a calculation of effective masses (r²SCAN on HSE06's structure, without spin-orbit coupling) run on Li3CuS2 (space group Ibam, orthorhombic) finished: r2SCAN-calculated average mh* = 1.04 m₀, electron DOS mass = 0.54 m₀, minimum directional electron effective mass = 0.37 m₀, largest principal value of the conduction-band effective mass tensor = 0.41 m₀, energy of the next band above the CBM at the same k-point, relative to the CBM = 0.92 eV, DOS effective mass md* for holes = 1.13 m₀
r2SCAN run on monoclinic europium orthoniobate (remark: the magnetic order is undecided) finished: largest site-resolved magnetic moment = 5.96 Bohr magnetons, μ0M = 0.91 T, min(E_non-FM) − EFM = 0.0 meV per magnetic atom
PBE+D3(BJ) run on BiSbTe3 (space group R3m), sheet, 1 layer finished: electron effective mass m* = 0.10 m₀
r²SCAN+rVV10 run on Rb2HgBr4 (space group P2_1/m, monoclinic) finished: incompressibility = 12 GPa
r²SCAN+U run on NiHfO2F2 (space group I4_1md, tetragonal) finished: ρ = 6.97 g/cm³
PBEsol run on Sr3Ga2Si2 (space group Immm, orthorhombic) finished: electron-phonon resistivity at 300 K = 51.0 μΩ-cm
r²SCAN+rVV10 run on K2NiC2 (space group P-3m1) finished: E_f = 0.08 eV per atom
HSE06 run on NaPuBi2 (space group P4/mmm) finished: largest site-resolved magnetic moment = 5.62 Bohr magnetons, μ0M = 0.59 T, min(E_non-FM) − EFM = 9 meV per magnetic atom
r2SCAN run on Cu3ZnS8 (space group R-3, rhombohedral) finished: E_f = -0.25 eV per atom
r2SCAN run on ScMoNi6 (space group Pmm2, orthorhombic) finished: magnetic moment = 0.00 μ_B/atom
r²SCAN+U run on CdNiO2 (space group R-3m, rhombohedral) finished: magnetic moment = 0.00 μ_B/atom
r²SCAN+rVV10 run on AcSBr (space group R-3m, rhombohedral), NSP calculation finished: ρ = 5.56 g/cm³, atomisation energy per atom = 5.24 eV per atom